Calculations on reidite (ZrSiO₄) (I4₁/a) with HSE06 hybrid DFT yield a unit cell volume of 234.5 Å³, a number of formula units Z of 4 and a volume per atom of 9.770 Å³. Calculations on CoP3 (Im-3) with OFR2 yield a unit cell volume of 453.8 Å³ and a number of formula units Z of 8. With DFT (PBE), we obtain for Ba₂HfS₄ (I4/mmm) a unit cell volume (14 atoms) of 388.9 Å³. Calculations on Zr₂NbPtS₈ (Imm2) with rVV10 yield a unit cell volume of 514.1 Å³ and a number of formula units Z of 2. Calculations on AuAg2Sn4 (C2/m) with DFT (PBEsol) yield a unit cell volume (Z = 2) of 316.7 Å³. With DFT (PBEsol), we obtain for PdNiCu₃ (C2/c) a unit cell volume (Z = 4) of 236.4 Å³. With PBE+D3(BJ), we obtain for ZnSiN₂ (P3m1) a unit cell volume of 42.08 Å³, a number of formula units Z of 1 and a volume per atom of 10.52 Å³. Calculations on NaSr₃TaAs₄ (C2) with DFT (PBE) yield a unit cell volume (Z = 4) of 1097 Å³ and a volume per atom of 30.47 Å³. With SevenNet-l3i5 (machine-learned potential), we obtain for hexagonal diamond Sn (P6₃/mmc) a unit cell volume of 146.2 Å³ and a number of atoms in the cell of 4. Calculations on Fe₂PtNi (Pmm2) with CHGNet 0.3.0 (machine-learned potential) yield a unit cell volume of 50.08 Å³ and a number of atoms in the cell of 4. With PBE+D3(BJ), we obtain for MgI₂ (R3̄m) a unit cell volume (hexagonal axes, 9 atoms) of 302.2 Å³. With DFT (PBEsol), we obtain for Y₂GeAs (Cmcm) a unit cell volume of 368.4 Å³ and a number of formula units Z of 4. With optB86b-vdW, we obtain for HSi₂O₃Cl (P3) a unit cell volume of 127.1 Å³, a number of formula units Z of 1 and a volume per atom of 18.16 Å³. With optB88-vdW, we obtain for GaAlO₃ (Imma) a unit cell volume of 186.6 Å³ and a number of atoms in the cell of 20. Calculations on Mn₂InSb (P6̄m2) with DFT (PBEsol) yield a unit cell volume (12 atoms) of 216.1 Å³. With DFT (PBEsol), we obtain for Pt₂Pd₂Zn (C2/m) a unit cell volume (Z = 2) of 144.7 Å³ and a volume per atom of 14.47 Å³. With GFN1-xTB (tight binding), we obtain for Ru₇Co (Amm2) a unit cell volume of 216.8 Å³ and a number of atoms in the cell of 16. Calculations on CoNi₄Al₂Si₃ (Amm2) with MACE-MPA-0 (machine-learned potential) yield a unit cell volume (Z = 2) of 226.1 Å³. With DFT (PBEsol), we obtain for spinel Zn2SnO4 (Fd-3m) a unit cell volume (Z = 8) of 647.4 Å³ and a volume per atom of 11.56 Å³. Calculations on Ba2CaUS6 (P21/c) with r2SCAN+rVV10 yield a unit cell volume of 543.6 Å³ and a number of formula units Z of 2. With r2SCAN meta-GGA, we obtain for PdPtGa (Pnma) a unit cell volume (Z = 4) of 177.5 Å³. With PBE+D3, we obtain for Cd₅MgS₂Se₄ (P3m1) a unit cell volume of 321.1 Å³ and a number of atoms in the cell of 12. With r2SCAN+rVV10, we obtain for β-Be₃N₂ a unit cell volume (Z = 2) of 67.60 Å³ and a volume per atom of 6.760 Å³. Calculations on MgZn5SiO8 (Immm) with SevenNet-0 (machine-learned potential) yield a unit cell volume (Z = 2) of 310.6 Å³ and a volume per atom of 10.35 Å³. Calculations on SrGaAlTe₄ (P4/nbm) with r2SCAN meta-GGA yield a unit cell volume of 470.8 Å³ and a number of atoms in the cell of 14. With r2SCAN meta-GGA, we obtain for ReIr₅ (Cmmm) a unit cell volume of 171.1 Å³ and a number of atoms in the cell of 12. With AM05, we obtain for ScAuO2 (R-3m) a unit cell volume (hexagonal axes, 12 atoms) of 164.1 Å³ and a volume per atom of 13.67 Å³. With r2SCAN meta-GGA, we obtain for V8O (P42/mnm) a unit cell volume of 223.0 Å³ and a number of formula units Z of 2. Calculations on GaSb-I with r2SCAN meta-GGA yield a unit cell volume of 229.5 Å³ and a number of atoms in the cell of 8. With r2SCAN meta-GGA, we obtain for ordered KSnSb₀.₅As₀.₅ (Pmc2₁) a unit cell volume (12 atoms) of 410.4 Å³. With PET-OMat-S (machine-learned potential), we obtain for MgCrO₂ (R3̄m) (remark: not the ground state) a unit cell volume (hexagonal axes) of 123.5 Å³ and a number of formula units Z of 3. Calculations on RhCo3 (P-6m2) with DFT (PBEsol) yield a unit cell volume of 45.57 Å³ and a number of formula units Z of 1.